Calculated properties

SevenNet-l3i5 (machine-learned potential) predicts that Ag$_3$Mn$_3$VS$_8$ (space group R$\bar{3}$m) (+0.75% biaxial strain in the (0001) plane) has a volume of 19 Å³ per atom.
r²SCAN gives CaNb$_2$Tc$_3$ (space group P4/mmm) a volume of 18 Å³ per atom.
r²SCAN+rVV10 predicts that Tl$_2$PuTe$_3$ (space group C2/m) has a volume of 35 Å³ per atom.
GGA-PBEsol predicts that SrLaCuS$_3$ (space group Cmcm) (-0.8% uniaxial strain along [010]) has a volume of 23 Å³ per atom.